First-principles data

Ba2TaIrO6 in P4/mmm, No. 123 by optB88-vdW -> unit cell volume (10 atoms) 137.9 Å³
ZrSnPtTe6 in Cm by DFT-PBEsol -> cell volume 509.5 Å³, number of formula units Z 2
YbPd5Al2 in I4/mmm, No. 139 by SevenNet-0 (machine-learned potential) -> cell volume V 255.8 Å³, number of formula units Z 2
Ca in I4/mmm, No. 139 by PBEsol+D3 (remark: doubtful) -> cell volume V (2 atoms) 80.50 Å³
TiTa5Mo4 in P4/mmm, No. 123 by DFT (r2SCAN) -> unit cell volume (10 atoms) 168.3 Å³
Si7C in Amm2 by DFT-PBEsol -> unit cell volume (Z = 2) 276.4 Å³
TaW3CN3 in P3m1 by DFT-PBE -> conventional cell volume 84.97 Å³, number of formula units Z 1, volume per atom 10.62 Å³
Al5Sc3 in Cmmm, No. 65 by DFT-PBEsol -> volume of the unit cell 289.9 Å³, number of formula units Z 2, volume per atom 18.12 Å³
BaNiF6 in R-3m, No. 166 by r2SCAN+U -> unit cell volume (hexagonal axes, Z = 3) 323.3 Å³
LiNbRhTl in F-43m, No. 216 by r2SCAN0 -> cell volume V 250.6 Å³, number of atoms in the cell 16
CuCo2S4 in Fd-3m, No. 227 by DFT-PBE -> unit-cell volume 851.5 Å³, number of formula units Z 8
KTlF4 in P3121 by hybrid DFT (HSE06) -> unit cell volume 618.5 Å³, number of formula units Z 6, volume per atom 17.18 Å³
Ca2IrO4 in Cmce by MACE-MPA-0 (machine-learned potential) -> volume of the unit cell (28 atoms) 361.4 Å³, volume per atom 12.91 Å³
rock-salt KBr in Fm-3m by PET-OMAD-S (machine-learned potential) -> cell volume (8 atoms) 280.9 Å³
Cu4Sn3Bi in Pmm2 by SG4 -> volume of the unit cell 151.5 Å³, number of atoms in the cell 8
Au2HgSiS2Se2 in Fmm2, No. 42 by HISS+SOC -> conventional cell volume 742.0 Å³, number of formula units Z 4
CdMnSe2 in Pna2_1, No. 33 by r2SCAN+rVV10 -> cell volume (16 atoms) 423.4 Å³
B2 FeCo in Pm-3m by DFT-PBEsol -> unit cell volume 21.89 Å³, number of formula units Z 1
pyrite-type SnO2 in Pa-3, No. 205 by MACE-MPA-0 (machine-learned potential) -> conventional cell volume (12 atoms) 137.2 Å³
NaBiOTe in P4/nmm by DFT (r2SCAN) -> cell volume V 180.5 Å³, number of formula units Z 2
FePt2Mn in Pmmm by PET-OMat-S (machine-learned potential) (remark: not the ground state) -> cell volume V (Z = 1) 57.80 Å³
Ba7Cu3Nb4O21 in R3, No. 146 by DFT (r2SCAN) -> cell volume (hexagonal axes, Z = 3) 1408 Å³
W2SnS5Te in Cm, No. 8 by rev-vdW-DF2 -> cell volume V (Z = 2) 386.0 Å³, volume per atom 21.44 Å³
ordered Zn0.25Cd0.75Te in P-43m, No. 215 by DFT-PBE -> unit-cell volume (8 atoms) 273.0 Å³, volume per atom 34.12 Å³